Calculated properties

r2SCAN+U run on orthorhombic FeCoNiO₄ [Imma, No. 74] finished: density = 5.50 g/cm³, energy above competing phases = 41 meV/atom